First-principles data

Compound; Space group; Method; Sizes of spin moments (with spin-orbit coupling, Am) [μB]; Net spin moment (with spin-orbit coupling) [μB per formula unit]
Al2AmTe4; P4/nbm; r2SCAN+rVV10; 6.59; 6.86